Ti<sub>3</sub>NbRu<sub>2</sub> in P4/mmm | PBEsol | density of states within about 0.2 eV of the Fermi energy: 0.638 states/eV per atom | G<sub>H</sub>: 85.88 GPa | Young's modulus (Voigt–Reuss–Hill average): 224.6 GPa | elastic constant C<sub>11</sub>: 358.4 GPa | elastic constant C<sub>12</sub>: 131.7 GPa | elastic constant C<sub>13</sub>: 126.5 GPa
Fe<sub>10</sub>O<sub>11</sub> in P-1 | r2SCAN+U | band-gap shift per unit pressure: -7.1 meV/GPa | calculated derivative of the band gap with respect to ln V: 1.17 eV | relative change in magnetic moment per unit volumetric strain, (dM/M)/(dV/V): 0.12 | bulk modulus under hydrostatic loading: 166 GPa
BaAcGaTiO<sub>6</sub> in F-43m | r2SCANh | V/N: 12 Å³ per atom
LiMnO<sub>2</sub> in I4<sub>1</sub>/a | r2SCAN+U | rigidity modulus: 67 GPa | tensile modulus: 168 GPa